DFT results

Crystal	Space group	Theory	Result
monoclinic Ta4Nb5Pt2	C2/m	DFT (r2SCAN)	average Bader volume of Ta 17.1 Å^3; average Bader volume of Nb 15.9 Å^3; average Bader volume of Pt 21.8 Å^3
tetragonal LaPt3Si	P4mm	DFT (r2SCAN)	average Bader volume of La 19.5 Å^3; average Bader volume of Pt 21.8 Å^3; average Bader volume of Si 9.0 Å^3